Simulation summary

r2SCAN with spin–orbit coupling gives conduction electrons in CsNaTiO3 (#63) a Seebeck coefficient at 300 K (doping 1e+18 per cm³) of -600 μV/K, a Seebeck coefficient at 300 K (doping 1e+19 per cm³) of -403 μV/K, a Seebeck coefficient at 300 K (doping 1e+20 per cm³) of -216 μV/K and a Seebeck coefficient at 300 K (doping 1e+21 per cm³) of -78 μV/K.
r²SCAN gives the CoInTiS3(10-2) surface (#11) (top layer S (out of TiS), then Ti (out of TiS) and InS) a moment within spheres of topmost atoms (Co) of 1.69 μB.
r²SCAN gives Ca13Sc6F43 (#146) an energy above hull of 8 meV/atom, a cohesive energy of 5.65 eV/atom and a density of 3.62 g/cm³.
vdW-DF2 gives Fe5Ga2Si (#139) a density of states within about 0.4 eV of the Fermi level of 0.808 states/eV per atom, a spin polarisation near the Fermi level of 16.38 % and a largest spin moment on one atom of 1.973 μB.